| Formula | Symmetry | Functional | E_coh [eV per atom] | Mass per unit volume [g cm⁻³] |
|---|---|---|---|---|
| Ba3CaZn2 | P4/mmm | r2SCAN meta-GGA | 1.97 | 4.00 |